[HSE06] rutile O2Sn (No. 136), N-F pair (N_O–F_O) (remark: shallow levels aren't counted): most negative stable charge state = 0 e
[HSE06] monoclinic ZrO2 (P21/c), La on Zr's site next to N on O's site (remark: shallow levels aren't counted): most negative stable charge state = -2 e